Calculated properties

| crystal | space group | system | theory | result |
|---|---|---|---|---|
| NiAuMg2 | P4/mmm | - | GGA-PBE | density 7.838 g/cm³; average nearest-neighbor distance 2.765 Å; a-axis lattice constant 4.323 Å; cell length c 3.450 Å; Mg–neighbour distance averaged over the 12 closest atoms 2.862 Å |
| rhombohedral Zr$_{2}$Ir$_{3}$Sn | #166 | - | r²SCAN | ΔH$_{f}$ -0.65 eV per atom |
| tetragonal KLiBaH$_{4}$ | #107 | - | rev-vdW-DF2 | density 2.85 g/cm³; ΔE vs. competing phases 41 meV/atom |
| tetragonal Pb$_{2}$InBr$_{5}$ | #140 | - | HSE | theoretical E$_{gap}$ 3.28 eV |
| RbRh2P2 | I4/mmm | wavelength: 633, thickness: 10 | r2SCAN+rVV10 | minimum plasma frequency over polarization directions 1.10 eV; power reflection coefficient at 633 nm 31 %; −Re(ε)/Im(ε) at a wavelength of 633 nm 0.00; L* 65; a* value 0.00; b* (yellowness/blueness) -10 |
| rhombohedral PbSiCTe | #160 | atomically thin sheet, 2-layer | r2SCAN+rVV10 | energy of cleavage 0.21 J/m2 |
| orthorhombic CuCrO$_{4}$ | #63 | - | r2SCAN+U | ΔH$_{f}$ -1.36 eV per atom |
| rhombohedral NaTlO$_{2}$ | #166 | -1% (0001) biaxial strain | GGA-PBEsol | average volume per atom 13.3 Å³/atom |
| antifluorite Rb$_{2}$Se | - | - | HSE | theoretical E$_{gap}$ 2.77 eV |
| rhombohedral LiMn$_{2}$FeO$_{6}$ | #146 | - | r2SCAN+U | ΔH$_{f}$ -1.86 eV per atom |
| monoclinic BiSb$_{5}$Te$_{9}$ | #8 | atomically thin sheet, 1L | PET-MAD-S 1.6+D3(BJ) (machine-learned potential) | energy of cleavage 0.35 J/m2 |
| Zn2Al3Sb3Se2 | R3m | - | HSE | ΔH$_{f}$ -0.49 eV per atom |